film of BaNbO3(111) on Ta2O5(100)
functional: r²SCAN+rVV10 with HSE06 band edges
remark: this method failed a lab check: a barrier's change between two metals on one substrate
n-type SBH: 0.213 eV
p-type SBH: 4.47 eV

Mg3BeSe4 [R3m]
functional: GGA-PBEsol
formation energy per atom: -1.04 eV/atom

Al5Sb3Te3 [Pmm2]
functional: r²SCAN+rVV10 and r²SCAN
maximum TSM electromechanical coupling k²: 0.5 %
maximum e31,f of a clamped film: 0.09 C/m²
highest piezoelectric harvester figure of merit: 0.08 GPa

Ga3AlSr2S4Se4 [Pm]
functional: PBEsol+D3(BJ)
CBM effective mass: 0.49 m_0

NbOF [P2/m]
functional: HSE
remark: the magnetic order is undecided
largest site-resolved magnetic moment: 0.50 μ_B
magnetization: 0.00 T
FM stabilisation energy against the most favourable competing order: -3 meV per magnetic atom

Cr2FeBaO8 [P-1]
functional: r²SCAN+U
zz component of the Cr electric-field-gradient tensor in its principal axis system: 1.84 ×10²¹ V/m²
(Vxx − Vyy)/Vzz at the Cr site: 0.19
Cr quadrupolar coupling constant CQ (absolute value): 6.68 MHz
Cr NQR frequency ν_NQR (highest line): 3.36 MHz

Sc2RhGa [P4/mmm]
functional: r²SCAN
bulk elastic modulus: 110 GPa

C14H38N4NiO10 [P-1]
functional: r²SCAN+rVV10
bulk elastic modulus: 19 GPa

Pt5PdAs [P4/mmm]
functional: r²SCAN
density of states at the Fermi level: 0.76 per eV per atom

ScPd2Ga [Fm-3m]
functional: r²SCAN
formation energy per atom: -0.88 eV/atom

CrPSe3S [C2/m], at 600 K
functional: r²SCAN+rVV10
median speed of heat-carrying phonons along the lowest-κ direction: 1.3 km/s
median lifetime of the phonons responsible for heat conduction along the hardest heat-flow direction: 20 ps

Ag4Sc3Ca [P4/mmm]
functional: r²SCAN
NN Sc–Ag separation: 2.93 Å
NN Ca–Ag separation: 3.09 Å

Pb4CdTe2Se3 [Cm]
functional: HSE
crystallographic density Dx: 7.692 g/cm^3
mean nearest-neighbour (NN) spacing: 2.891 Å
unit-cell edge length a: 13.77 Å
lattice constant b: 6.242 Å
c: 9.831 Å
β (conventional cell): 132.9 degrees

La4H3F9 [Cm]
functional: GGA-PBEsol
volume per atom: 13.2 Å3/atom

Zr0.6Dy0.4O1.54N0.17/Ge gate stack
functional: r²SCAN
remark: a learned potential made the glass; this method failed its lab check
mass density of the insulator: 6.496 g/cm^3
optical permittivity of the dielectric: 4.514

V6NiGa [Pm-3], on the lattice of Mo6NiGa
functional: GGA-PBEsol
optical reflectance for 589 nm light: 64.53 %
refractive index n (λ = 589 nm): 2.795
extinction coefficient k at 589 nm: 4.138
refractive index n (λ = 193 nm): 1.136
extinction coefficient k at 193 nm: 2.325